First-principles data

formula, space group, case, theory, remark, result
orthorhombic SrZn2O3, Immm, -, ensemble Monte Carlo (on r2SCAN's valleys corrected by HSE06), still rising where the simulation ends, maximum electron drift velocity 2.13 10⁷ cm/s
monoclinic Rb2W2O7, P2_1/c, "bands: hse06, direction: fastest, kelvin: 300, field: 300, length: 50, deformation: 0.5", "ensemble Monte Carlo (on r2SCAN's valleys corrected by HSE06, with an input set by hand)", "with an input chosen by hand, with imaginary phonons left out, still rising where the simulation ends", maximum electron drift velocity 1.15 10⁷ cm/s
monoclinic BaPd2S4, P2_1/m, "bands: r2scan, direction: fastest, kelvin: 300, field: 20, length: 50", Monte Carlo on r2SCAN's valleys, with imaginary phonons left out, maximum electron drift velocity 0.51 10⁷ cm/s; field required for 90% of maximum electron velocity 120 kV/cm; electron drift velocity at 20 kV/cm 0.11 10⁷ cm/s; average electron energy at 20 kV/cm 0.044 eV; transient electron drift velocity averaged over the initial 50 nm at 20 kV/cm 0.11 10⁷ cm/s; MC-simulated electron mobility μ_n along the applied field 57 cm² V⁻¹ s⁻¹